First-principles data

| compound | symmetry | system | theory | remark | result |
|---|---|---|---|---|---|
| tetragonal Ba2SrNAs | P4/mmm | - | LDA | - | lowest optical phonon at the zone centre (negative if imaginary) -97.50 cm⁻¹ |
| monoclinic Sr3Ag4Sn2 intermetallic | C2/m | - | r2SCAN | - | plasma frequency 3.12 eV; rms Fermi velocity 4.15 ×10⁵ m/s; resistivity times mean free path 23.2 ×10⁻¹⁶ Ω m²; lowest plasma frequency 2.13 eV; highest plasma frequency 3.90 eV; resistivity times mean free path along best axis 15.1 ×10⁻¹⁶ Ω m² |
| monoclinic EuMgSi2O6 | C2/c | - | r2SCAN | - | site moments (Eu) 6.77 μB |
| CaY2GaN | P4/mmm | - | r2SCAN | - | resistivity times mean free path along worst axis 238 ×10⁻¹⁶ Ω m² |
| monoclinic SnHPO4 | P21/c | carbon substitutional on oxygen (C_O), site 4e at 0.49 0.08 0.77, in equilibrium with the phases into which the crystal would decompose | r2SCAN+rVV10 with HSE06 band edges | further charges may be stable | formation energy with Fermi level at valence band top (charge +2) 2.52 eV; formation energy with Fermi level at valence band top (charge +1) 2.96 eV; formation energy with Fermi level at valence band top (charge 0) 3.52 eV; formation energy with Fermi level at valence band top (charge -1) 5.33 eV; formation energy with Fermi level at valence band top (charge -2) 7.25 eV |
| tetragonal CrO(PO4) | P4/n | - | r2SCAN+U+rVV10 | - | hole mass (in the ab plane) 5.0 m_e; hole mass (along c) 31 m_e |
| SrIn | Pmma | - | r2SCAN | - | interband ε2 (3 eV) 6.6; interband ε2 (5 eV) 3.5 |
| Sc3Rh3Ga8 | Immm | - | r2SCAN | - | nearest neighbours (Ga–Ga) 2.44 Å; nearest neighbours (Rh–Ga) 2.52 Å; nearest neighbours (Sc–Rh) 2.85 Å; nearest neighbours (Sc–Ga) 2.93 Å |
| tetragonal tantalum tungsten arsenide (Ta2W9As) | P4/nmm | - | PBEsol | - | density 18.15 g/cm³; energy above competing phases 66 meV/atom; states at Fermi level 0.31 per eV per atom |
| rhombohedral silver indium tin sulfide (Ag3In3SnS8) | R-3m | - | HSE06 | - | calculated least direct gap 0.95 eV; calculated band gap with spin-orbit coupling 0.94 eV; calculated least direct gap with spin-orbit coupling 0.94 eV |
| monoclinic CuAuSiTe3 | Cc | temperature: 300 | r2SCAN | - | mean lattice thermal conductivity with one isotope of each element at 300 K by the Boltzmann equation in r2SCAN 0.59 W/(m K); share of the heat-carrying phonons' scattering that is by four-phonon collisions at 300 K by the Boltzmann equation in r2SCAN 24.6 %; free path beyond which half of the heat is carried at 300 K by the Boltzmann equation in r2SCAN 69.9 nm |
| triclinic AlP3N3HBr4Cl6 | P-1 | - | r2SCAN+rVV10 | - | shear modulus 5.0 GPa; Young's modulus 12.6 GPa; Poisson ratio 0.27; density 2.62 g/cm³; hydrostatic bulk modulus 8.8 GPa; universal anisotropy index 0.90 |
| tetragonal Ca2GeSiN4 | I-4 | - | r2SCAN with HSE06 band edges | - | n type limit below conduction band 2.18 eV |
| Al0.5Ga0.5As–AlAs0.875P0.125 heterointerface (substrate: GaP0.75Sb0.25(001)) | - | - | HSE06 with spin–orbit coupling | - | electron barrier from the first layer into the second -0.311 eV; hole barrier from the first layer into the second 0.365 eV; calculated first layer's gap 1.878 eV; calculated second layer's gap 1.933 eV |
| tetragonal TaNbCo4Al6 intermetallic | I4/mmm | -0.5% biaxial strain in the (100) plane | HSE06 | - | calculated band gap 0.00 eV |
| F-43m GaP(110) on P-4m2 AlInP2(112) [zincblende (110)], fit 2 | - | - | r2SCAN+rVV10 | not checked against measurements | valence offset (film less substrate) 0.11 eV; conduction offset (film less substrate) 0.09 eV |